Simulation summary

Within r2SCAN+rVV10, titanium disulfide (TiS2) [No. 166] is found to have an energy of formation of -1.49 eV per atom. Experiment gives TiS2 (α, P-3m1) a formation enthalpy of -97.3 kcal/mol, or -1.41 eV/atom (298 K).

NiPt9Sn2 [No. 123] was studied in r2SCAN, where its energy of formation equals -0.27 eV per atom.

RbBa2TaO5 [Immm] was studied in HSE06, where its energy of formation equals -2.73 eV per atom.

Within LDA, LiPt7 [No. 225] is found to have an energy of formation of -0.26 eV per atom.

Cs3Y2PaSe6 [No. 12] was studied in r2SCAN+rVV10, where its energy of formation equals -1.87 eV per atom.

Within r2SCAN, In3O4 [No. 227] is found to have an energy of formation of -1.65 eV per atom.

Within rev-vdW-DF2, Ge3Bi2Te6 [No. 166] is found to have an energy of formation of -0.15 eV per atom. When it is measured, the formation enthalpy is -234 kJ/mol.

scheelite-type CaMoO4 [I41/a] was studied in r2SCAN, where its energy of formation equals -2.75 eV per atom. Experiment gives it a formation enthalpy of -372.3 kcal/mol (298 K).

Within r2SCAN, Cu2Au12Zn5 [No. 12] is found to have an energy of formation of -0.11 eV per atom.

Within PBEsol, LiNbPtHg [No. 216] is found to have an energy of formation of -0.31 eV per atom.

TiWCu [P4/nmm] was studied in rMS-RPBEl (remark: doubtful: it includes the strain energy of another functional's geometry), where its energy of formation equals -0.14 eV per atom.

Ni2Ga [C2/m] was studied in r2SCAN, where its energy of formation equals -0.33 eV per atom.

Bi2OF4 [No. 2] was studied in r2SCAN+rVV10, where its energy of formation equals -2.37 eV per atom.

Sc3TiSn2N2 [No. 156] was studied in PET-OMat-S (machine-learned potential), where its energy of formation equals -1.25 eV per atom.

Within r2SCAN, YHfSbO6 [No. 163] is found to have an energy of formation of -2.95 eV per atom.

BaMo4Sb2O16 [No. 15] was studied in r2SCAN+rVV10, where its energy of formation equals -2.13 eV per atom.

Ta3W2Ru [No. 123] was studied in SOGGA, where its energy of formation equals -0.21 eV per atom.

Within MACE-MPA-0 (machine-learned potential), Sc4TaP4N [No. 71] is found to have an energy of formation of -1.29 eV per atom.

Mn2Cr3GaS8 [R-3m] was studied in MACE-MPA-0 (machine-learned potential) (remark: not the ground state), where its energy of formation equals -0.67 eV per atom.

PbBi4S7 [Cm] was studied in LDA (remark: doubtful: it includes the strain energy of another functional's geometry), where its energy of formation equals -0.53 eV per atom.

Within r2SCAN, ordered ScSe0.8S0.2 [No. 87] is found to have an energy of formation of -1.87 eV per atom.

Ta3V2CN4 [No. 187] was studied in PBEsol, where its energy of formation equals -1.09 eV per atom.

Within r2SCAN, Ca3IrSi3 [No. 63] is found to have an energy of formation of -0.69 eV per atom.

Within r2SCAN+rVV10, K4AuI3 [No. 65] is found to have an energy of formation of -1.30 eV per atom.

ordered In0.25Ga0.75N [No. 8] was studied in r2SCAN, where its energy of formation equals -0.46 eV per atom.

Within r2SCAN+rVV10, Cr2SnBi4 [No. 11] is found to have an energy of formation of 0.07 eV per atom.

ScTiN2 [P4/mmm] was studied in r2SCAN, where its energy of formation equals -2.03 eV per atom.

Within PBEsol, Pt2Fe7 [No. 162] is found to have an energy of formation of 0.05 eV per atom.

AuBi3O6 [P2/m] was studied in r2SCAN-L, where its energy of formation equals -1.07 eV per atom.

Within LDA, Fe6AlGe [P4/mmm] is found to have an energy of formation of -0.15 eV per atom.

Within r2SCAN, Ca2AlSn2 [C2/m] is found to have an energy of formation of -0.56 eV per atom.

In8Bi [No. 139] was studied in r2SCAN+rVV10, where its energy of formation equals 0.02 eV per atom.